Computed values

| Formula | Symmetry | Functional | Result |
|---|---|---|---|
| tetragonal AgCa$_3$Rh$_2$ | P4/mmm, tetragonal | DFT-r2SCAN | formation energy relative to the convex hull 64 meV per atom; cohesive energy E$_c$ 3.64 eV per atom; density of states at the Fermi level 0.39 per eV per atom; unenhanced Sommerfeld coefficient γ 5.52 mJ/(mol K²); ρ 5.64 g/cm^3 |
| tetragonal Pt$_4$RuTa$_5$ | P4/mmm, tetragonal | DFT-r2SCAN | formation energy relative to the convex hull 51 meV per atom; cohesive energy E$_c$ 7.47 eV per atom; density of states at the Fermi level 0.66 per eV per atom; unenhanced Sommerfeld coefficient γ 15.7 mJ/(mol K²); ρ 18.46 g/cm^3; formation enthalpy with spin-orbit coupling -0.585 eV per atom |
| monoclinic IrLa$_6$Pt$_5$ | C2/m, monoclinic | DFT-r2SCAN | formation energy relative to the convex hull 38 meV per atom; cohesive energy E$_c$ 6.08 eV per atom; density of states at the Fermi level 0.47 per eV per atom; unenhanced Sommerfeld coefficient γ 13.4 mJ/(mol K²); ρ 10.34 g/cm^3; formation enthalpy with spin-orbit coupling -1.094 eV per atom |
| Ca4Pd3 | R-3m | DFT-r2SCAN | formation energy relative to the convex hull 34 meV per atom; cohesive energy E$_c$ 3.55 eV per atom; density of states at the Fermi level 0.44 per eV per atom; unenhanced Sommerfeld coefficient γ 7.28 mJ/(mol K²); ρ 4.61 g/cm^3 |